Formula & Space group & Case & Method & Remark & Result & lab value \\
\hline
beta-iron monoboride & Pnma, orthorhombic & - & r2SCAN & without LO-TO splitting & maximum zone-center phonon frequency (no LO-TO splitting) 815 1/cm & - \\
C2/c ferrous metasilicate clinopyroxene & - & - & r2SCAN+U & - & energy above hull (E_hull) 3 meV per atom; crystallographic density D_x 3.93 g/cm3 & FeSiO3 (ferrosilite (orthorhombic), Pbca): density 3.9 g/cm³ \\
GaIn2Y & P4/mmm, tetragonal & - & r2SCAN & - & theoretical band gap E_g 0.00 eV & - \\
InCo5 & Cmmm, orthorhombic & - & r2SCAN & - & heat of formation 0.14 eV/atom & - \\
(041)-oriented WYB4 surface & Pbam, orthorhombic & - & r2SCAN+rVV10 & - & WF 4.14 eV & - \\
Sr2P2Se6 & P2_1/c, monoclinic & hole-type charge carriers & HSE06+SOC & - & Seebeck coefficient (1e+18 cm⁻³ doping, 900 K) 755 μV K⁻¹; Seebeck coefficient (1e+19 cm⁻³ doping, 900 K) 557 μV K⁻¹; Seebeck coefficient (1e+20 cm⁻³ doping, 900 K) 359 μV K⁻¹; Seebeck coefficient (1e+21 cm⁻³ doping, 900 K) 163 μV K⁻¹ & - \\
rock salt barium selenide & Fm-3m, cubic & at 300 K & r2SCAN+rVV10 & - & cutoff frequency for 50% of the phonon heat transport 62 1/cm; cutoff frequency for 90% of the phonon heat transport 95 1/cm & - \\
PtGeF6 & C2/m, monoclinic & - & r2SCAN+rVV10 & - & theoretical 1L band gap 2.20 eV; theoretical SOC-included band gap E_g of the monolayer 1.98 eV & - \\
In3Ag8Sr3 & Immm, orthorhombic & - & r2SCAN & - & mean Sr Bader volume 20.0 Å3; mean Ag Bader volume 24.9 Å3; mean In Bader volume 25.4 Å3 & - \\
Zn3Pt2RhZr2Y & Amm2, orthorhombic & - & r2SCAN & - & free-carrier plasma energy without interband screening 3.61 eV; minimum principal-axis bare plasma energy ħω_p,min 3.15 eV; energy of the lowest plasmon mode 14.48 eV; percentage of solar radiation absorbed by an opaque slab 41 %; visible light transmittance of a 10 nm film 25 %; hyperbolic window width 0.00 eV & - \\
Cs2H2P2O7 & C2/c & - & r2SCAN & - & elastic constant C11 35.2 GPa; elastic constant C12 14.1 GPa; elastic constant C13 14.0 GPa; elastic constant C22 60.8 GPa; elastic constant C23 20.1 GPa; elastic constant C33 37.8 GPa & - \\
Sn3Ba2O8 & C2/m, monoclinic & barium-site vacancy & HSE06 & - & (−2/−1) CTL above the VBM 1.38 eV; (−2/−1) CTL below the CBM 2.49 eV & - \\